DFT results

When C6H8N10O10 (P-1) is calculated with r²SCAN+D4, the theoretical min. direct gap is 2.736 eV. We ran r2SCAN on AlPuF6 (Fm-3m) and found that its volume is 17.2 Å³ per atom. When VCoRhGe (I-4m2) is calculated with r2SCAN, the mean interband ε″ (800–2500 nm) is 38. When CeMoBO6 (P21/c) is calculated with r²SCAN+U, the elastic stiffness C44 is 49.2 GPa, the elastic stiffness C55 is 33.1 GPa, the elastic stiffness C66 is 22.7 GPa, the elastic stiffness C15 is 6.2 GPa, the elastic stiffness C25 is 7.7 GPa and the elastic stiffness C35 is -3.5 GPa. When valence-band holes in Mg2ZrSnO6 (R3) is calculated with HSE06 + spin-orbit coupling, the thermopower S with 1e+18 carriers/cm³ at 600 K is 881 μV/K, the thermopower S with 1e+19 carriers/cm³ at 600 K is 682 μV/K, the thermopower S with 1e+20 carriers/cm³ at 600 K is 484 μV/K and the thermopower S with 1e+21 carriers/cm³ at 600 K is 286 μV/K. When a Mg atom occupying a Sc lattice site in YSc3O6 (Ia-3) is calculated with r²SCAN with HSE06 band edges, the unpaired-electron count n_unp at a net charge of +1 is 0.00, the unpaired-electron count n_unp at a net charge of 0 is 1 and the unpaired-electron count n_unp at a net charge of -1 is 0.00. When K2TaI6 (Fm-3m) is calculated with MACE-MPA-0 (machine-learned potential), the VRH shear modulus G is 5.93 GPa, the Hill-averaged Young's modulus is 15.18 GPa, the second-order elastic constant C11 is 17.44 GPa, the second-order elastic constant C12 is 8.49 GPa, the second-order elastic constant C44 is 7.16 GPa and the Poisson's ratio (Voigt–Reuss–Hill average) is 0.280. When CuCl (100) grown on ZnSiAs2 (100), lattice match 3 is calculated with r²SCAN+rVV10 with HSE06 band edges (remark: this method missed its lab check), the valence band offset Ev(film) − Ev(substrate) is -0.69 eV and the conduction band offset Ec(film) − Ec(substrate) is -0.02 eV. We ran r²SCAN shifted to the HSE06 gap on KNd(SO4)2·H2O (P2_1/c) and found that its b-axis refractive index at 589 nm is 1.59, its principal refractive index at 589 nm (axis inclined 50° to c) is 1.61 and its refractive index for 589 nm light polarised at an angle of 22° to the a-axis is 1.63. In experiments on it, the refractive index is 1.584 (single crystal, at 488 nm, middle principal value, 298 K). We ran r²SCAN+rVV10 on C18H20N2 (P2_1/c) and found that its E above hull is 158 meV per atom, its cohesion energy is 4.90 eV atom⁻¹ and its density ρ is 1.28 g/cm^3. We ran r2SCAN on HfNb3 (Cmcm) and found that its density of states at the Fermi energy is 1.20 per eV per atom. When BaFe3O4 (Cmmm) is calculated with EV93, the near-Fermi-level density of states (DOS, window half-width ≈ 0.2 eV) is 0.384 states/eV per atom, the spin polarisation of the electronic states near the Fermi level is -82.53 % and the largest on-site spin moment is 3.111 μB.